RbKHfTaON3 [Pbca] / r²SCAN / cell volume V: 1231 Å³ / number of formula units Z: 8
Hf$_{2}$Co [I4/mcm, tetragonal] / LDA / unit cell volume: 200.6 Å³ / number of atoms in the cell: 12
NaZnAs [P6$_{3}$/mmc, hexagonal] / mBEEF / cell volume: 130.5 Å³ / number of formula units Z: 2
Ir$_{2}$AlGa [Fm$\bar{3}$m, cubic] / rSCAN / cell volume: 218.5 Å³ / number of atoms in the cell: 16